{"compound": "Ti2MoSi6", "space_group": "C222", "method": "r2SCAN", "elastic constant (C11) [GPa]": 364, "elastic constant (C12) [GPa]": 61.5, "elastic constant (C13) [GPa]": 66.6, "elastic constant (C22) [GPa]": 357, "elastic constant (C23) [GPa]": 62.5, "elastic constant (C33) [GPa]": 457}
{"compound": "LaNiZn", "space_group": "Pnma", "method": "r2SCAN", "unscreened plasma energy of free electrons [eV]": 3.71, "least unscreened plasma energy over polarisations [eV]": 2.76, "lowest plasmon [eV]": 12.51, "plasmonic quality −ε1/ε2 at 633 nm": 0.10, "sunlight absorbed by an opaque piece [%]": 38, "daylight through a 10 nm film [%]": 22}
{"compound": "VMo2Se2S4", "space_group": "P3m1", "method": "r2SCAN+rVV10", "nearest neighbours (Mo–S) [Å]": 2.41, "nearest neighbours (V–Se) [Å]": 2.46}
{"compound": "W2HfVS8", "space_group": "Pmm2", "system": "periodic 1/1 multilayer", "method": "rev-vdW-DF2", "formation energy [eV per atom]": -1.04}
{"compound": "CaV4O10", "space_group": "Pmm2", "method": "r2SCAN+U", "net magnetic moment [μB per atom]": 0.00}
{"compound": "TiTa3O6", "space_group": "R-3", "system": "T = 600 K", "method": "r2SCAN+U", "frequency below which heat is carried in 100 nm grains (50%) [cm-1]": 62, "frequency below which heat is carried in 100 nm grains (90%) [cm-1]": 165}
{"compound": "LaOBr(001) [P4/nmm] with a CaSe(100) [Fm-3m] overlayer", "method": "r2SCAN+rVV10 with HSE06 band edges", "valence offset (film less substrate) [eV]": 2.32, "conduction offset (film less substrate) [eV]": 0.142}
{"compound": "Mo3Ge contact to AlGaN2(10-10)", "method": "r2SCAN", "interface energy [J/m²]": 1.99}